Calculated properties

r2SCAN shifted to the HSE06 gap predicts that KPdF3 [Pm-3m] has a direct absorption onset at α = 10 μm⁻¹ of 4.04 eV, a direct contribution to the absorption coefficient at 589 nm of 0.00 per μm and an ideal solar cell efficiency for a 0.5 μm thick absorber with direct absorption only of 0.0 %.
r2SCAN shifted to the HSE06 gap predicts that monoclinic K$_{3}$NaTc$_{2}$O$_{8}$ [C2/m, No. 12] has a direct absorption onset at α = 10 μm⁻¹ of 1.83 eV and an ideal solar cell efficiency for a 0.5 μm thick absorber with direct absorption only of 23.1 %.
r2SCAN shifted to the HSE06 gap predicts that Cs2KYbF6 [Fm-3m] has a direct absorption onset at α = 10 μm⁻¹ of 10.33 eV, a direct contribution to the absorption coefficient at 589 nm of 0.00 per μm and an ideal solar cell efficiency for a 0.5 μm thick absorber with direct absorption only of 0.0 %.
r2SCAN+rVV10 shifted to the HSE06 gap predicts that Na6SnCl8 [Fm-3m] has a direct absorption onset at α = 10 μm⁻¹ of 4.55 eV, a direct contribution to the absorption coefficient at 589 nm of 0.00 per μm and an ideal solar cell efficiency for a 0.5 μm thick absorber with direct absorption only of 0.0 %.
r2SCAN+rVV10 shifted to the HSE06 gap gives cubic Fr$_{6}$BaCl$_{8}$ [Fm$\bar{3}$m, No. 225] a direct absorption onset at α = 10 μm⁻¹ of 6.77 eV, a direct contribution to the absorption coefficient at 589 nm of 0.00 per μm and an ideal solar cell efficiency for a 0.5 μm thick absorber with direct absorption only of 0.0 %.
r2SCAN+U shifted to the HSE06 gap predicts that LiCrO2 [Fd-3m] has a direct absorption onset at α = 10 μm⁻¹ of 5.33 eV, a direct contribution to the absorption coefficient at 589 nm of 0.00 per μm and an ideal solar cell efficiency for a 0.5 μm thick absorber with direct absorption only of 0.0 %.
r2SCAN shifted to the HSE06 gap gives Cd4Al6O12Se [I-43m] a direct absorption onset at α = 10 μm⁻¹ of 4.63 eV, a direct contribution to the absorption coefficient at 589 nm of 0.00 per μm and an ideal solar cell efficiency for a 0.5 μm thick absorber with direct absorption only of 0.0 %.
r2SCAN shifted to the HSE06 gap predicts that cubic RaSrCaSeO$_{6}$ [F$\bar{4}$3m, No. 216] has a direct absorption onset at α = 10 μm⁻¹ of 5.76 eV, a direct contribution to the absorption coefficient at 589 nm of 0.00 per μm and an ideal solar cell efficiency for a 0.5 μm thick absorber with direct absorption only of 0.0 %.
r2SCAN+rVV10 shifted to the HSE06 gap gives cubic Zn$_{3}$BeTe$_{4}$ [P$\bar{4}$3m, No. 215] a direct absorption onset at α = 10 μm⁻¹ of 3.58 eV, a direct contribution to the absorption coefficient at 589 nm of 0.00 per μm and an ideal solar cell efficiency for a 0.5 μm thick absorber with direct absorption only of 6.0 %.
r2SCAN shifted to the HSE06 gap gives cubic Fr$_{2}$RbEuF$_{6}$ [Fm$\bar{3}$m, No. 225] a direct absorption onset at α = 10 μm⁻¹ of 8.30 eV, a direct contribution to the absorption coefficient at 589 nm of 0.00 per μm and an ideal solar cell efficiency for a 0.5 μm thick absorber with direct absorption only of 0.0 %.
r2SCAN shifted to the HSE06 gap gives bixbyite dysprosium(III) oxide a direct absorption onset at α = 10 μm⁻¹ of 6.39 eV, a direct contribution to the absorption coefficient at 589 nm of 0.00 per μm and an ideal solar cell efficiency for a 0.5 μm thick absorber with direct absorption only of 0.0 %.
r2SCAN shifted to the HSE06 gap gives cubic KSrIrH$_{6}$ [F$\bar{4}$3m, No. 216] a direct absorption onset at α = 10 μm⁻¹ of 5.49 eV, a direct contribution to the absorption coefficient at 589 nm of 0.00 per μm and an ideal solar cell efficiency for a 0.5 μm thick absorber with direct absorption only of 0.0 %.
r2SCAN+rVV10 shifted to the HSE06 gap gives Cs2AgScI6 [Fm-3m] a direct absorption onset at α = 10 μm⁻¹ of 3.26 eV, a direct contribution to the absorption coefficient at 589 nm of 0.00 per μm and an ideal solar cell efficiency for a 0.5 μm thick absorber with direct absorption only of 2.8 %.
r2SCAN shifted to the HSE06 gap predicts that cubic Ra$_{2}$OsH$_{6}$ [Fm$\bar{3}$m, No. 225] has a direct absorption onset at α = 10 μm⁻¹ of 4.87 eV, a direct contribution to the absorption coefficient at 589 nm of 0.00 per μm and an ideal solar cell efficiency for a 0.5 μm thick absorber with direct absorption only of 1.6 %.
r2SCAN+rVV10 shifted to the HSE06 gap gives cubic Fr$_{2}$NaScI$_{6}$ [Fm$\bar{3}$m, No. 225] a direct absorption onset at α = 10 μm⁻¹ of 3.75 eV, a direct contribution to the absorption coefficient at 589 nm of 0.00 per μm and an ideal solar cell efficiency for a 0.5 μm thick absorber with direct absorption only of 1.2 %.